Computed values

hybrid DFT (HSE06) predicts that SnMg2SiN4 (I-42m, tetragonal) has a conventional cell volume of 191.8 Å³ and a number of formula units Z of 2. r2SCANh gives CrNaSi2O6 pyroxene a volume of the unit cell of 417.2 Å³ and a number of formula units Z of 4. r2SCAN+U predicts that terbium chromate(V) (I41/a, tetragonal) has a unit cell volume (24 atoms) of 283.7 Å³. DFT (r2SCAN) gives Al8Zn3Mo4Si (P4/mmm, tetragonal) a volume of the unit cell (Z = 1) of 233.4 Å³. rVV10 predicts that Sb4Se4Br3Cl (Cm, monoclinic) has a cell volume of 724.1 Å³, a number of formula units Z of 2 and a volume per atom of 30.17 Å³. DFT (r2SCAN) gives Sc2ThCaSi2 (P21/m, monoclinic) a unit cell volume of 287.5 Å³ and a number of formula units Z of 2. PET-MAD-S 1.6+D3(BJ) (machine-learned potential) gives Sb2STeSe (P2/m, monoclinic) a cell volume (Z = 2) of 281.1 Å³. DFT (PBE) predicts that strontium manganese trioxide (P63/mmc, hexagonal) has a conventional cell volume (10 atoms) of 127.7 Å³. PET-OMat-S (machine-learned potential) predicts that Al3Ga3AsSb5 (Cm, monoclinic) has a cell volume (24 atoms) of 698.3 Å³. DFT (r2SCAN) gives TiGeNOF9 (P212121, orthorhombic) a unit cell volume (Z = 4) of 702.0 Å³. DFT (LDA) gives Al3PtIr2 (P4/mmm, tetragonal) a conventional cell volume of 81.07 Å³ and a number of atoms in the cell of 6. rVV10 predicts that Pd2ZrMg (Fm-3m, cubic) has a cell volume V (16 atoms) of 287.1 Å³. DFT (r2SCAN) gives MoW2Ta3 (P2/m, monoclinic) a volume of the conventional unit cell of 100.7 Å³ and a number of formula units Z of 1. DFT (r2SCAN) gives ordered Hg0.25Zn0.75Se0.5Te0.5 (Pm, monoclinic) a cell volume of 217.8 Å³ and a number of atoms in the cell of 8. PET-MAD-S 1.6 (machine-learned potential) predicts that rock salt lead monotelluride (Fm-3m, cubic) has a conventional cell volume of 281.0 Å³ and a number of atoms in the cell of 8. DFT (r2SCAN) gives Ag2CdO4 (I41/a) a conventional cell volume of 346.2 Å³ and a number of formula units Z of 4. hybrid DFT (HSE06) predicts that GaNi2Co (P4/mmm, tetragonal) (remark: doubtful) has a volume of the conventional unit cell of 46.88 Å³ and a number of formula units Z of 1. DFT (PBEsol) gives Ti2LaS4I (P4/mmm, tetragonal) a unit-cell volume (Z = 1) of 204.9 Å³. DFT (PBE) gives ordered Ta0.5Nb0.5P (Cm, monoclinic) a unit cell volume (32 atoms) of 511.5 Å³ and a volume per atom of 15.98 Å³. PET-OMat-S (machine-learned potential) predicts that ScAuAg (P4/nmm) has a unit cell volume (Z = 2) of 113.3 Å³ and a volume per atom of 18.89 Å³. PET-MAD-S 1.6+D3(BJ) (machine-learned potential) gives AlGa7S8 (P3m1, trigonal) a unit cell volume of 342.5 Å³ and a number of formula units Z of 1. DFT (r2SCAN) predicts that Lu3Y12Ni2 (I4/mmm) has a cell volume V of 1004 Å³, a number of atoms in the cell of 34 and a volume per atom of 29.53 Å³. PET-OMat-S (machine-learned potential) predicts that IrPdPt2Si4 (Pm, monoclinic) has a unit cell volume (Z = 1) of 120.1 Å³. PET-OMat-S (machine-learned potential) gives antifluorite dilithium telluride (Fm-3m, cubic) a unit cell volume (Z = 4) of 276.1 Å³.